Calculations on hexagonal Br3CsMn (space group P63/mmc) with HSE06 (remark: not the ground state; doubtful) yield a reciprocal of the direction-averaged inverse hole effective mass of 0.981 m_0. With r2SCAN, we obtain for rhombohedral In6MoO12 (space group R-3) a static permittivity ε_s in the screened Coulomb potential of a point charge of 62.4. Calculations on monoclinic OsSe8Ti3 (space group C2/m) with HSE06 yield a magnitude of the largest Os magnetic moment within atomic spheres of 0.98 μB. Calculations on amorphous Zn59In41 oxide with r2SCAN+rVV10 (remark: a learned potential made the glass) yield a mass density ρ_m of 6.164 g/cm^3, a Young's modulus (Y) of 99.6 GPa, an average number of nearest neighbors per cation of 4.70, a mean bond length ⟨d⟩ of 2.064 angstrom and a formation energy of -1.63 eV/atom.